First-principles data

- Nb₂AlC(0001) on Cs₂PbCl₆(111): r2SCAN+rVV10 shortest interfacial contact distance 2.51 Å, potential step due to the interface dipole -0.134 eV
- Pm-3m KMnF3(100) on Fd-3m Si(100): r2SCAN+rVV10 shortest interfacial contact distance 1.68 Å, potential step due to the interface dipole -1.94 eV
- I-42d ZnGeAs2(100) on P-4m2 AlGaAs2(001) [zincblende (100)], fit 3: r2SCAN+rVV10 shortest interfacial contact distance 2.40 Å
- trigonal GeO₂(101̄1) on RbH(110): r2SCAN+rVV10 shortest interfacial contact distance 0.984 Å